compound & space group & case & theory & remark & result \\
\hline
rhombohedral Pb2AsI & #160 & tin-on-arsenic substitution (Sn_As), substitution level 1/7 & HSE06 & - & near-Fermi-level density of states (DOS, window half-width ≈ 0.4 eV) 0.104 states/eV per atom \\
tetragonal MgCu & #123 & - & PBEsol & - & near-Fermi-level density of states (DOS, window half-width ≈ 0.4 eV) 0.294 states/eV per atom; Drude plasma energy ħω_p averaged over directions 8.552 eV; basal-plane Drude plasma energy ħω_p 8.551 eV; ωp ∥ c 8.554 eV; product of resistivity and electron mean free path, averaged over directions 8.217 10⁻¹⁶ Ω m²; ρλ figure of merit for basal-plane transport 8.199 10⁻¹⁶ Ω m² \\
cubic MnRuZnGa & #216 & ↑↑↓↓ spin order & BEEF-vdW & - & near-Fermi-level density of states (DOS, window half-width ≈ 0.4 eV) 0.738 states/eV per atom; largest single-site spin moment (m_max) 3.038 μB; relative total energy (ferromagnetic start = 0) 213.4 meV per Mn atom \\
monoclinic zirconium ditelluride & #12 & bismuth-on-tellurium substitution (Bi_Te), substitution level 1/24 & LDA & - & near-Fermi-level density of states (DOS, window half-width ≈ 0.4 eV) 0.368 states/eV per atom \\
D022 titanium trialuminide & - & molybdenum-on-titanium substitution (Mo_Ti), substitution level 1/9 & rev-vdW-DF2 & - & near-Fermi-level density of states (DOS, window half-width ≈ 0.4 eV) 0.415 states/eV per atom \\
tetragonal Y4FeRuNi2 & #139 & - & PBEsol+SOC & - & near-Fermi-level density of states (DOS, window half-width ≈ 0.4 eV) 0.738 states/eV per atom \\
orthorhombic Ca2Pd2Si & #43 & scandium-on-calcium substitution (Sc_Ca), substitution level 1/12 & r²SCAN+rVV10 & - & near-Fermi-level density of states (DOS, window half-width ≈ 0.4 eV) 0.447 states/eV per atom \\
NbTaCu2Al4 & C2 & - & r2SCAN & - & near-Fermi-level density of states (DOS, window half-width ≈ 0.4 eV) 0.654 states/eV per atom \\
BaMgPdAl & R3m & - & r²SCAN+SOC & - & near-Fermi-level density of states (DOS, window half-width ≈ 0.4 eV) 0.675 states/eV per atom \\
NbW3Se7Te & P3m1 & Sb substituting for W (site 1 of 3), 1 in 9 & r²SCAN+D3(BJ) & - & near-Fermi-level density of states (DOS, window half-width ≈ 0.4 eV) 0.314 states/eV per atom \\
tetragonal Hf4NbFe5 & #123 & magnetic moments reversed on every other (110) plane & r2SCAN & - & near-Fermi-level density of states (DOS, window half-width ≈ 0.4 eV) 0.523 states/eV per atom; largest single-site spin moment (m_max) 1.138 μB \\
monoclinic BaMgAu2Zn2 & #12 & - & r²SCAN+D4 & - & near-Fermi-level density of states (DOS, window half-width ≈ 0.4 eV) 0.431 states/eV per atom \\
Sc3Ir2CoSn3 & P-62m & - & vdW-DF-C09 & - & near-Fermi-level density of states (DOS, window half-width ≈ 0.4 eV) 0.586 states/eV per atom; spin polarization around the Fermi energy -3.18 %; largest single-site spin moment (m_max) 0.108 μB \\
ZrCoCu4 & F-43m & neutral Co vacancy, 24-atom cell & mTASK & - & near-Fermi-level density of states (DOS, window half-width ≈ 0.4 eV) 0.475 states/eV per atom; spin polarization around the Fermi energy -17.77 %; largest single-site spin moment (m_max) 2.020 μB \\
hexagonal Ti3SiN2 & #194 & germanium-on-silicon substitution (Ge_Si), substitution level 1/8 & HISS & - & near-Fermi-level density of states (DOS, window half-width ≈ 0.4 eV) 0.272 states/eV per atom \\
Rh4NiIrAl6 & I4/mmm & - & HSE03 & - & near-Fermi-level density of states (DOS, window half-width ≈ 0.4 eV) 0.289 states/eV per atom \\
tetragonal BaGa3Al4 & #123 & - & optB88-vdW & doubtful & near-Fermi-level density of states (DOS, window half-width ≈ 0.4 eV) 0.261 states/eV per atom \\
monoclinic ZrVO4 & #13 & neutral zirconium monovacancy (v_Zr), 24-atom host supercell & PBEsol & - & near-Fermi-level density of states (DOS, window half-width ≈ 0.4 eV) 0.000 states/eV per atom; net spin magnetisation per cell 0.000 μB; largest single-site spin moment (m_max) 0.000 μB \\
tetragonal Ru3IrCu2Al6 & #123 & neutral aluminum monovacancy (V_Al) (next to 6 Al, 4 Cu and 4 Ir), 48-atom host supercell & BEEF-vdW & - & near-Fermi-level density of states (DOS, window half-width ≈ 0.4 eV) 0.480 states/eV per atom \\
monoclinic Ta2V2CrRh & #8 & - & r2SCAN & - & near-Fermi-level density of states (DOS, window half-width ≈ 0.4 eV) 0.688 states/eV per atom; energy relative to the ordered Amm2 structure 13.98 meV/atom \\
trigonal LaNiIn & #157 & - & AM05 & - & near-Fermi-level density of states (DOS, window half-width ≈ 0.4 eV) 0.734 states/eV per atom \\
Zn3CdSn2O6 & P4mm & - & vdW-DF-cx & - & near-Fermi-level density of states (DOS, window half-width ≈ 0.4 eV) 0.054 states/eV per atom \\
Ti2TaNbBi2 & P4mm & 1 + 1 superlattice & rSCAN & doubtful: the average over energy may be far from the value at the Fermi level itself, and can even change the other way & near-Fermi-level density of states (DOS, window half-width ≈ 0.4 eV) 0.632 states/eV per atom \\
hexagonal titanium diboride & - & - & r²SCAN-L & - & near-Fermi-level density of states (DOS, window half-width ≈ 0.4 eV) 0.142 states/eV per atom \\
rhombohedral Pt2Ag3 & #166 & - & rev-vdW-DF2 & - & near-Fermi-level density of states (DOS, window half-width ≈ 0.4 eV) 0.402 states/eV per atom \\
orthorhombic dicobalt germanide & #62 & non-spin-polarized & r2SCAN & - & near-Fermi-level density of states (DOS, window half-width ≈ 0.4 eV) 0.978 states/eV per atom; energy relative to the ferromagnetically initialized state 97.35 meV per Co atom \\
SrCu2Si2 & Fmmm & - & LDA & - & near-Fermi-level density of states (DOS, window half-width ≈ 0.4 eV) 0.329 states/eV per atom \\
orthorhombic CaYPd6Au4 & #71 & - & HSE06 & - & near-Fermi-level density of states (DOS, window half-width ≈ 0.4 eV) 0.333 states/eV per atom; highest phonon frequency at q = 0 for the cell used in the calculation 254.2 1/cm \\
rhombohedral Ca2Pt3Cu & #166 & - & r2SCAN & - & near-Fermi-level density of states (DOS, window half-width ≈ 0.4 eV) 0.464 states/eV per atom \\
orthorhombic Y4SiPTeSe & #74 & 50% unlike-species pairs, C2/m ordering & HSE06 & - & near-Fermi-level density of states (DOS, window half-width ≈ 0.4 eV) 0.239 states/eV per atom \\
monoclinic Nb5Sn & #12 & antimony-on-tin substitution (Sb_Sn), substitution level 1/4 & LDA & - & near-Fermi-level density of states (DOS, window half-width ≈ 0.4 eV) 0.880 states/eV per atom \\